## TiCo4Al5 [P4/mmm]
r²SCAN results
volume of the unit cell (Z = 1): 121.7 Å³

## MnSeO4 [Cmcm]
CHGNet 0.3.0 (machine-learned potential) results
volume of the unit cell: 333.9 Å³
number of formula units Z: 4

## HgGaBr4 [P-1]
r2SCAN+D3(BJ) results
volume of the unit cell: 374.9 Å³
number of formula units Z: 2

## Y6AlSi2 [Immm]
r²SCAN results
volume of the unit cell: 939.2 Å³
number of formula units Z: 4

## Na2V3O5 [Cm]
r2SCAN+U results
volume of the unit cell: 209.0 Å³
number of atoms in the cell: 20

## MnCo2Ge [Fm-3m]
PBEsol results
volume of the unit cell: 180.7 Å³
number of atoms in the cell: 16

## Ti5Mo2C3N4 [R-3m]
r²SCAN results
volume of the unit cell (hexagonal axes, 42 atoms): 409.5 Å³

## ordered Ge0.5Si0.5C [R3m]
PET-OMAD-S (machine-learned potential) results
volume of the unit cell (hexagonal axes, 12 atoms): 137.8 Å³
volume per atom: 11.48 Å³

## ordered Sc1.5In0.5TiZnN [Fmmm]
BEEF-vdW results
volume of the unit cell (40 atoms): 658.7 Å³

## VMn3O8 [C2/m]
PET-OMat-S (machine-learned potential) results
volume of the unit cell (Z = 2): 238.2 Å³

## ScNbSi2O8 [I-4m2]
r²SCAN results
volume of the unit cell (Z = 2): 249.1 Å³

## cation-ordered orthorhombic ZnTiN2
r2SCAN+rVV10 results
volume of the unit cell: 190.0 Å³
number of atoms in the cell: 16

## ScSi2TaO8 [I-4]
MACE-MPA-0 (machine-learned potential) results
volume of the unit cell: 233.7 Å³
number of atoms in the cell: 24
volume per atom: 9.739 Å³

## CsLiMnTe2 [I-4m2]
HSEsol results
remark: not the ground state
volume of the unit cell (10 atoms): 318.6 Å³
volume per atom: 31.86 Å³

## Nb8AsP7 [C2]
MACE-MPA-0 (machine-learned potential) results
volume of the unit cell: 504.7 Å³
number of formula units Z: 2
volume per atom: 15.77 Å³

## Cu4HfTe4 [R3m]
r2SCAN+rVV10 results
volume of the unit cell (hexagonal axes): 638.5 Å³
number of formula units Z: 3
volume per atom: 23.65 Å³

## Hf3ZrS3Se5 [P3m1]
PBE+D3(BJ) results
volume of the unit cell: 279.0 Å³
number of atoms in the cell: 12

## MgZn7O8 [Fm-3m]
PBEsol+D3(BJ) results
volume of the unit cell: 599.3 Å³
number of formula units Z: 4

## PtAuSn2 [P-3m1]
r²SCAN results
volume of the unit cell (4 atoms): 85.96 Å³
volume per atom: 21.49 Å³

## Rb2PbO2 [P2_12_12_1]
PBEsol results
volume of the unit cell: 491.1 Å³
number of atoms in the cell: 20

## SrPtSi3 [Fmm2]
HSE06 results
volume of the unit cell (20 atoms): 367.2 Å³
volume per atom: 18.36 Å³

## Hf3SnO8 [Cmmm]
PET-OMat-S (machine-learned potential) results
volume of the unit cell: 264.1 Å³
number of atoms in the cell: 24
volume per atom: 11.01 Å³

## C2H6IBi [Pbca]
HSE06+D3 results
volume of the unit cell (80 atoms): 1259 Å³

## GaBPAs [Pmm2]
WC results
volume of the unit cell: 66.52 Å³
number of atoms in the cell: 4